DFT results

Within r2SCAN meta-GGA, B4CuO10Sc2 (P21/c) is found to have a density of states effective mass for electrons of 26 m₀, a 300 K effective density of conduction-band states NC of 3.3e+21 cm⁻³, an energy of the next same-spin conduction band above the lowest conduction band of 2.21 eV, a hole DOS mass mdh of 23 m₀, a valence band effective density of states Nv at 300 K of 2.8e+21 cm⁻³ and a valence-band separation Ev1 − Ev2 within the VBM spin channel of 0.32 eV.
Y2Ni4InSi3 (P-4m2) was studied in r2SCAN meta-GGA, where its lightness in the CIE L*a*b* color space equals 74, its CIELAB a* equals 2, its CIE 1976 b* coordinate equals 4 and its C* value in CIELAB color space equals 5.
Within r2SCAN meta-GGA, Al9Pd2Y (I41/amd) is found to have an electric field gradient Vzz at Y of -1.16 ×10²¹ V/m², an EFG asymmetry parameter η at the Y site of 0.00, an electric field gradient Vzz at Pd of 2.88 ×10²¹ V/m², an EFG asymmetry parameter η at the Pd site of 0.18, a magnitude of e²qQ/h at the Pd site of 46.0 MHz and a highest pure quadrupole resonance frequency of palladium of 13.7 MHz.
Conduction-band electrons in As2BaO6 (C2/c) was studied in HSE06+SOC, where its 300 K Seebeck coefficient when doped to 1e+18 carriers per cubic centimeter equals -404 μV K⁻¹, its 300 K Seebeck coefficient when doped to 1e+19 carriers per cubic centimeter equals -213 μV K⁻¹ and its 300 K Seebeck coefficient when doped to 1e+20 carriers per cubic centimeter equals -69 μV K⁻¹.
DyPdGa2 (Cmcm) was studied in r2SCAN meta-GGA, where its hyperbolic window width equals 0.00 eV and its avg. Im ε_inter for λ from 800 to 2500 nm equals 29.
Within r2SCAN+rVV10, Mo(110) on LaPO4(010) (monazite structure) (remark: this method failed a lab check: a work of adhesion's change between two substrates) is found to have a separation work of 0.97 J/m2, a work of adhesion (limited to the metal's work of cohesion) of 0.97 J/m2 and a θc of 136 deg.
C on P's site in beta-RuP4 (P-1) (site 2i at 0.27 0.43 0.45) was studied in r2SCAN with HSE06 band edges (remark: further charges may be stable), where its charge-state transition level (+/-) referenced to the VBM equals 0.84 eV and its charge-state transition level (+/-) under the CBM equals 1.08 eV.
Bi3Cr4O12Y (Pm) was studied in r2SCAN+U and HSE06, where its highest polar longitudinal optical phonon frequency equals 681 cm^-1.
Within r2SCAN meta-GGA, FeIrMgRh (F-43m) is found to have a magnetization of 0.89 T and a P(EF) of 31 %.
Within r2SCAN meta-GGA, Mn3Al5 (I4/mmm) is found to have an incompressibility of 98 GPa.
The point defect Ge(P) (next to 3 Al and 1 In) in Al7As6InP2 (R3m) (1 out of 6) was studied in r2SCAN meta-GGA, where its a equals 4.027 Å, its c lattice constant equals 78.78 Å, its average bond length at the dopant site (4 nearest neighbors) equals 2.500 Å and its per-atom volume change ΔV/V0 equals 0.596 %.
Within r2SCAN meta-GGA, Fe15ZnAl4 (P4/mmm) is found to have a site-resolved magnetic moment (Zn) of -0.10 μB.
Hf4PtZn (Cmmm) was studied in HSE06 hybrid DFT, where its volume per atom equals 20 Å^3/atom.
Within r2SCAN+U+rVV10, CdCl6Rb2V (Fm-3m) is found to have a ΔE_hull of 33 meV per atom and a ρ_calc of 3.48 g cm⁻³.
Within r2SCAN meta-GGA, L12 MnNi3 (Pm-3m) (-2% uniaxial deformation along [001]) is found to have an electronic density of states near the Fermi level (within about 0.2 eV) of 0.485 states/eV per atom, a ⟨vF⟩ of 4.664 10⁵ m/s, a spin polarization ratio near the Fermi energy of -24.30 %, a maximum spin magnetic moment on a single atom of 3.610 μB, a strain energy Es of 2.350 meV per atom and a stress along the uniaxial loading direction (positive for tension) of -3.220 GPa. As measured, unstrained MnNi3 (Pm-3m) has an ordered moment of 3.2 μB (for Mn, ordered alloy).
Ce(SO4)2·4H2O (Fddd) was studied in r2SCAN+rVV10, where its incompressibility equals 56 GPa.
Al4Ca3Pt4 (I-43m) was studied in r2SCAN meta-GGA, where its ε2 at 0.5 eV excluding the intraband (Drude) term equals 87, its ε2 at 0.75 eV excluding the intraband (Drude) term equals 67, its ε2 at 1 eV excluding the intraband (Drude) term equals 33, its ε2 at 1.25 eV excluding the intraband (Drude) term equals 24, its ε2 at 1.5 eV excluding the intraband (Drude) term equals 19 and its ε2 at 2 eV excluding the intraband (Drude) term equals 18.
Within r2SCAN meta-GGA, CdCu2Se3SiTe (Cm) is found to have a computed minimum direct band gap with spin-orbit coupling of 0.63 eV.
ScSrZn4 (P6/mmm) was studied in r2SCAN meta-GGA, where its D(EF) equals 0.45 per eV per atom.
Within HSE06 hybrid DFT, K4InNp3S8 (R-3m) is found to have a computed E_gap of 0.3 eV.
In3MgY4 (I4/mmm) was studied in r2SCAN meta-GGA, where its modulus of rigidity (G) equals 28.8 GPa, its E equals 74.1 GPa, its negative ratio of transverse to axial strain equals 0.29, its ρ_calc equals 5.67 g cm⁻³, its bulk modulus equals 58.3 GPa and its universal elastic anisotropy (AU) equals 4.3.
B2BaO6Ru (R-3) was studied in r2SCAN shifted to the HSE06 gap, where its computed optical absorption onset relative to Eg equals 0.19 eV, its direct optical absorption onset E_onset at 10 μm⁻¹ equals 2.10 eV and its η_max of an ideal 0.5 μm thick solar cell (direct transitions only) equals 14.6 %.
Be2K2Na4O5 (P42/mnm) was studied in r2SCAN shifted to the HSE06 gap, where its refractive index in the long-wavelength limit equals 1.60, its electronic dielectric constant equals 2.55, its real part of the complex refractive index at 589 nm equals 1.62, its long-wavelength refractive-index anisotropy equals 0.005, its 589 nm birefringence equals 0.005 and its Abbe's number equals 37.
Within r2SCAN+rVV10, Br6Hg2NaRb (R-3) is found to have an average Bader volume of Rb of 28.8 Å^3, an average Bader volume of Na of 9.3 Å^3, an average Bader volume of Hg of 21.0 Å^3 and an average Bader volume of Br of 38.0 Å^3.